DFT results

Formula, Symmetry, Theory, Remark, Magnetic moment [μB/formula unit]
tetragonal Ag3Ni12Pd, "P4/mmm, no. 123", HSE06, "doubtful: the cells may be in different spin or electronic states, so their differences needn't come from the stated change; another spin order may be lower", 9.70
tetragonal ZnCu3Ca2Si4, "P-4m2, no. 115", PBEsol, -, 0.00